Computed values

Ag5InSb (P4/mmm, tetragonal) / PET-OMat-S (machine-learned potential) / elastic constant C44: 26.88 GPa / Poisson's ratio (Hill average): 0.407
Ca3AgZn (P2_1/m, monoclinic) / DFT-r2SCAN / daylight through a 10 nm film: 52 % / width of hyperbolic range: 0.00 eV / mean interband ε2 from 800 to 2500 nm: 36
film of tetragonal BaSrTi2O6(100) [perovskite (110)] on rhombohedral RbErO2(10-11) / r2SCAN+rVV10 with HSE06 band edges (remark: 4f levels left out) / valence offset (film less substrate): 0.14 eV / conduction offset (film less substrate): -1.64 eV
MnPdTe3 (Pm, monoclinic) / r2SCAN+rVV10 / nearest neighbours (Mn–Te): 2.64 Å / nearest neighbours (Pd–Te): 2.65 Å